Computed values

Co₅Ni₆Pt (Cmmm, No. 65)
functional: DFT-r2SCAN
compression modulus: 222 GPa

ZrNiAl (Pnma, No. 62)
functional: DFT-r2SCAN
real part of the dielectric constant at a wavelength of 633 nm: -2.0
absorptive part ε2 of the complex permittivity for 633 nm light: 16

BaCaNi (P2₁/m, No. 11)
functional: r²SCAN+rVV10
unscreened Drude plasma frequency ħω_p: 1.96 eV
minimum unscreened plasma energy over polarizations: 1.88 eV
lowest bulk plasmon energy: 6.00 eV
localised surface plasmon Q factor (−ε1/ε2) for 633 nm light: 0.36
solar absorptance αs (opaque): 45 %
visible light transmittance of a 10 nm film: 40 %

CaNbVO₆ (P3̄1c, No. 163)
functional: DFT-r2SCAN
hole effective mass mh* in the (001) plane: 3.5 m_0
c-axis hole mass mh,c: 2.5 m_0

GaN/Al₀.₈Si₀.₂O₁.₁₆N₀.₂₉ interface
functional: dielectric-dependent PBE0
remark: a learned potential made the glass
calculated forbidden gap width of the dielectric: 6.461 eV

BiGa₂OF₇ (Imm2, No. 44)
functional: DFT-r2SCAN
second-order elastic constant C44: 1.4 GPa
second-order elastic constant C55: 5.9 GPa
second-order elastic constant C66: 38.3 GPa

BaMg6Sn4 (P-6m2)
functional: DFT-r2SCAN
volume per atom: 26.3 Å³ per atom

PtSnO₄ (I4₁md, No. 109)
functional: r²SCAN + spin-orbit coupling
remark: The undoped crystal's own electrons and holes change the coefficient by 10 μV/K or more up to 10¹⁸ per cm³ at 900 K, and the second set's often at heavier doping and lower temperature too. Those values hang on the gap, and on giving electrons and holes the same relaxation time. r2SCAN usually makes a gap too narrow. HSE06 gives these bands a gap of 2.63 eV
a-axis Seebeck coefficient αa (undoped, T = 900 K): -635 uV/K
c-axis Seebeck coefficient αc (undoped, T = 900 K): -376 uV/K